Computed values

When LiPbBr<sub>3</sub> (lithium lead bromide) (space group Cmcm, no. 63) is calculated with r²SCAN+rVV10, the volume of the unit cell is 519.4 Å³, the number of formula units Z is 4 and the volume per atom is 25.97 Å³.
We ran r²SCAN+D3(BJ) on La<sub>6</sub>LuScO<sub>2</sub> (lanthanum lutetium scandium oxide) (space group Fm-3m, no. 225) and found that its cell volume V (Z = 4) is 1070 Å³.
We ran DFT (r2SCAN) on MoC (molybdenum monocarbide) (space group P4<sub>2</sub>mc, no. 105) and found that its cell volume V (8 atoms) is 82.72 Å³ and its volume per atom is 10.34 Å³.
We ran DFT (r2SCAN) on Sr<sub>8</sub>NiN (strontium nickel nitride) (space group P-3m1, no. 164) and found that its volume of the conventional unit cell is 836.2 Å³, its number of atoms in the cell is 20 and its volume per atom is 41.81 Å³.
We ran r²SCANh on Tl<sub>2</sub>Hg<sub>3</sub>Se<sub>4</sub> (thallium mercury selenide) (space group C2/c, no. 15) and found that its unit cell volume is 1056 Å³, its number of atoms in the cell is 36 and its volume per atom is 29.32 Å³.
When Mn<sub>4</sub>HgS<sub>4</sub>Te (space group Cm, no. 8) is calculated with MACE-MPA-0 (machine-learned potential), the unit-cell volume (20 atoms) is 499.7 Å³.
We ran AM05 on MgAg2SiSe4 (space group Pmn21) and found that its conventional cell volume is 407.1 Å³ and its number of formula units Z is 2.
When ScGe<sub>2</sub>SbTe<sub>5</sub> (space group P3m1, no. 156) is calculated with r²SCAN+rVV10, the unit cell volume (Z = 1) is 261.6 Å³.
When Au<sub>3</sub>TaSeS<sub>3</sub> (space group R3m, no. 160) is calculated with DFT (r2SCAN), the unit-cell volume (hexagonal axes) is 636.5 Å³, the number of formula units Z is 3 and the volume per atom is 26.52 Å³.
We ran DFT (r2SCAN) on Ni<sub>3</sub>S (nickel sulfide) (space group C2, no. 5) and found that its cell volume is 187.0 Å³ and its number of formula units Z is 4.
When In<sub>2</sub>AlN<sub>3</sub> (indium aluminum nitride) (space group Cmc2<sub>1</sub>, no. 36) is calculated with r²SCAN+rVV10, the volume of the unit cell (Z = 4) is 325.4 Å³.
We ran BLYP on AuHg2GaS4 (space group I-42m) and found that its unit cell volume (Z = 2) is 418.8 Å³.
When LaRu<sub>2</sub>SiAs (space group I4mm, no. 107) is calculated with MS-PBEl, the unit cell volume (Z = 2) is 179.8 Å³ and the volume per atom is 17.98 Å³.
When CsAgCdS<sub>2</sub> (cesium silver cadmium sulfide) (space group I-4m2, no. 119) is calculated with DFT (r2SCAN), the cell volume V (10 atoms) is 267.8 Å³ and the volume per atom is 26.78 Å³.
When Zr<sub>4</sub>Pt<sub>4</sub>SnGeSi<sub>2</sub> (space group Pm, no. 6) is calculated with MACE-MPA-0 (machine-learned potential), the conventional cell volume is 239.9 Å³ and the number of atoms in the cell is 12.
We ran DFT (r2SCAN) on Mg<sub>3</sub>Ga<sub>2</sub>N<sub>4</sub> (magnesium gallium nitride) (space group P4<sub>2</sub>/n, no. 86) and found that its unit cell volume is 446.8 Å³, its number of formula units Z is 4 and its volume per atom is 12.41 Å³.